DFT results

Calculations on a sheet of Ge2SeTe in R3m (3 layers) with rev-vdW-DF2 yield a cleavage energy of 0.60 J/m2.